1. tetragonal Si5C3 (space group I-42m, no. 121), +3% [001] uniaxial strain: DFT-r2SCAN strain averaged over the two transverse directions -0.703 %